Computed values

CaBi2O4 [R3m, rhombohedral] by r2SCAN => electron density of states mass 0.67 m_e, effective density of conduction states at 300 K 1.4e+19 per cm³, distance to the next conduction band 0.90 eV, hole mass 2.5 m_e, hole density of states mass 8.5 m_e, effective density of valence states at 300 K 6.2e+20 per cm³
Rb2Li2ThSe4 [C2/m, monoclinic] by r2SCAN+rVV10 => electron density of states mass 1.8 m_e, effective density of conduction states at 300 K 6.1e+19 per cm³, distance to the next conduction band 0.79 eV, hole mass 2.6 m_e, hole density of states mass 6.0 m_e, effective density of valence states at 300 K 3.7e+20 per cm³
BaCuTaSe4 [P21/m, monoclinic] by r2SCAN+rVV10 => electron density of states mass 2.8 m_e, effective density of conduction states at 300 K 1.2e+20 per cm³, distance to the next conduction band 0.01 eV, hole mass 0.97 m_e, hole density of states mass 1.3 m_e, effective density of valence states at 300 K 3.8e+19 per cm³
Ba2BiTaS6 [C2/m, monoclinic] by r2SCAN+rVV10 => electron density of states mass 0.35 m_e, effective density of conduction states at 300 K 5.1e+18 per cm³, distance to the next conduction band 0.25 eV, hole mass 1.3 m_e, hole density of states mass 4.3 m_e, effective density of valence states at 300 K 2.2e+20 per cm³
inverse weberite MnVF5·2H2O by r2SCAN+U => electron density of states mass 30 m_e, effective density of conduction states at 300 K 4.2e+21 per cm³, distance to the next conduction band of its spin 1.23 eV, hole mass 7.5 m_e, hole density of states mass 15 m_e, effective density of valence states at 300 K 1.4e+21 per cm³
Sr2Cu2TeO6Br2 [P21/c, monoclinic] by r2SCAN => electron density of states mass 14 m_e, effective density of conduction states at 300 K 1.3e+21 per cm³, distance to the next conduction band of its spin 0.00 eV, hole mass 15 m_e, hole density of states mass 12 m_e, effective density of valence states at 300 K 1.1e+21 per cm³
PmScNpO6 [P-31c, trigonal] by r2SCAN => electron density of states mass 17 m_e, effective density of conduction states at 300 K 1.8e+21 per cm³, distance to the next conduction band of its spin 0.00 eV, distance to the conduction bottom of the other spin 0.08 eV, hole density of states mass 34 m_e, effective density of valence states at 300 K 5e+21 per cm³
Na2ZrS3 [C2/m, monoclinic] by r2SCAN => electron density of states mass 0.90 m_e, effective density of conduction states at 300 K 2.1e+19 per cm³, distance to the next conduction band 0.22 eV, hole mass 1.0 m_e, hole density of states mass 1.6 m_e, effective density of valence states at 300 K 5e+19 per cm³
C5H15Cl2NPW [P-1, triclinic] by r2SCAN+rVV10 => electron density of states mass 4.7 m_e, effective density of conduction states at 300 K 2.6e+20 per cm³, distance to the next conduction band 0.62 eV, hole mass 8.8 m_e, hole density of states mass 8.4 m_e, effective density of valence states at 300 K 6.1e+20 per cm³
MnCr(PO4)2 [P21/m, monoclinic] by r2SCAN+U => electron density of states mass 6.3 m_e, effective density of conduction states at 300 K 3.9e+20 per cm³, distance to the next conduction band of its spin 1.60 eV, hole mass 7.7 m_e, hole density of states mass 8.3 m_e, effective density of valence states at 300 K 6e+20 per cm³
BaInF5 [C2/c] by r2SCAN => electron density of states mass 0.64 m_e, effective density of conduction states at 300 K 1.3e+19 per cm³, distance to the next conduction band 2.13 eV, hole mass 2.2 m_e, hole density of states mass 7.6 m_e, effective density of valence states at 300 K 5.2e+20 per cm³
NaScCr2O8·2H2O [C2/c, monoclinic] by r2SCAN => electron density of states mass 8.5 m_e, effective density of conduction states at 300 K 6.3e+20 per cm³, distance to the next conduction band 0.00 eV, hole mass 6.5 m_e, hole density of states mass 9.9 m_e, effective density of valence states at 300 K 7.8e+20 per cm³
Li2TlAlSe4 [I-4, tetragonal] by r2SCAN+rVV10 => electron density of states mass 0.36 m_e, effective density of conduction states at 300 K 5.3e+18 per cm³, distance to the next conduction band 1.79 eV, hole mass 1.1 m_e, hole density of states mass 4.3 m_e, effective density of valence states at 300 K 2.2e+20 per cm³
MFM-300(In) (C16H8In2O10) by r2SCAN+rVV10 => electron density of states mass 10 m_e, effective density of conduction states at 300 K 8.4e+20 per cm³, distance to the next conduction band 0.00 eV, hole density of states mass 16 m_e, effective density of valence states at 300 K 1.7e+21 per cm³, distance to the next valence band 0.00 eV
K3CeV2O8 [P-3m1] by r2SCAN+U => electron density of states mass 2.2 m_e, effective density of conduction states at 300 K 8.1e+19 per cm³, distance to the next conduction band of its spin 0.00 eV, distance to the conduction bottom of the other spin 0.04 eV, hole density of states mass 27 m_e, effective density of valence states at 300 K 3.5e+21 per cm³
Cs3HClF [P21/m] by r2SCAN+rVV10 => electron density of states mass 4.1 m_e, effective density of conduction states at 300 K 2.1e+20 per cm³, distance to the next conduction band 0.21 eV, hole mass 18 m_e, hole density of states mass 19 m_e, effective density of valence states at 300 K 2.1e+21 per cm³
La4O4S3 [Amm2, orthorhombic] by r2SCAN => electron density of states mass 0.94 m_e, effective density of conduction states at 300 K 2.3e+19 per cm³, distance to the next conduction band 0.57 eV, hole mass 1.8 m_e, hole density of states mass 2.4 m_e, effective density of valence states at 300 K 9.5e+19 per cm³
C7H7BrN2S [P-1, triclinic] by r2SCAN+rVV10 => electron density of states mass 5.4 m_e, effective density of conduction states at 300 K 3.1e+20 per cm³, distance to the next conduction band 0.12 eV, hole mass 6.5 m_e, hole density of states mass 8.5 m_e, effective density of valence states at 300 K 6.2e+20 per cm³
Ga2Sn2Se5 [Pna21] by r2SCAN+rVV10 => electron density of states mass 1.3 m_e, effective density of conduction states at 300 K 3.7e+19 per cm³, distance to the next conduction band 0.00 eV, hole mass 0.54 m_e, hole density of states mass 0.87 m_e, effective density of valence states at 300 K 2e+19 per cm³
LaBr2F [R3m] by r2SCAN+rVV10 => electron density of states mass 16 m_e, effective density of conduction states at 300 K 1.7e+21 per cm³, distance to the next conduction band 0.04 eV, hole mass 1.1 m_e, hole density of states mass 1.5 m_e, effective density of valence states at 300 K 4.7e+19 per cm³
Fr2RbCeCl6 [Fm-3m, cubic] by r2SCAN+U => electron density of states mass 25 m_e, effective density of conduction states at 300 K 3.1e+21 per cm³, distance to the next conduction band of its spin 0.00 eV, distance to the conduction bottom of the other spin 0.81 eV, hole density of states mass 21 m_e, effective density of valence states at 300 K 2.4e+21 per cm³
ZnGa2TeSe3 [P1, triclinic] by r2SCAN+rVV10 => electron density of states mass 0.18 m_e, effective density of conduction states at 300 K 1.9e+18 per cm³, distance to the next conduction band 0.58 eV, hole mass 0.47 m_e, hole density of states mass 0.94 m_e, effective density of valence states at 300 K 2.3e+19 per cm³
α-FeC2O4·2H2O by r2SCAN+U+rVV10 => electron density of states mass 3.1 m_e, effective density of conduction states at 300 K 1.4e+20 per cm³, distance to the next conduction band of its spin 0.06 eV, hole density of states mass 31 m_e, effective density of valence states at 300 K 4.4e+21 per cm³, distance to the next valence band of its spin 0.00 eV
half-Heusler HoAuSn by r2SCAN => electron density of states mass 1.4 m_e, effective density of conduction states at 300 K 4.1e+19 per cm³, distance to the next conduction band 2.15 eV, hole mass 0.34 m_e, hole density of states mass 1.2 m_e, effective density of valence states at 300 K 3.4e+19 per cm³